{"formula": "Nb2IrSi2", "sg": "C2/m, no. 12", "xc": "DFT-r2SCAN", "elastic stiffness C46 [GPa]": -0.7}
{"formula": "Ba2Bi2O5", "sg": "P21/c, no. 14", "case": "F replacing O, 4e Wyckoff site, (x, y, z) = (0.31, 0.73, 0.96)", "xc": "DFT-HSE06", "(+/0) charge transition level above the VBM [eV]": 2.09, "(+/0) charge transition level below the CBM [eV]": 0.91, "(0/-) charge transition level above the VBM [eV]": 2.25, "(0/-) charge transition level below the CBM [eV]": 0.76}
{"formula": "CaCu2Al", "sg": "R-3m", "xc": "DFT-r2SCAN", "elastic stiffness C11 [GPa]": 167, "elastic stiffness C12 [GPa]": 51.2, "elastic stiffness C13 [GPa]": 18.0, "elastic stiffness C33 [GPa]": 90.3, "elastic stiffness C44 [GPa]": 16.8, "elastic stiffness C14 [GPa]": -0.2}
{"formula": "Ca6ZrS8", "sg": "Fm-3m, no. 225", "case": "p-type conduction", "xc": "HSE06 with spin–orbit coupling", "Seebeck coefficient at 900 K and a carrier concentration of 1e+18 cm⁻³ [uV/K]": 740, "Seebeck coefficient at 900 K and a carrier concentration of 1e+19 cm⁻³ [uV/K]": 542, "Seebeck coefficient at 900 K and a carrier concentration of 1e+20 cm⁻³ [uV/K]": 346, "Seebeck coefficient at 900 K and a carrier concentration of 1e+21 cm⁻³ [uV/K]": 163}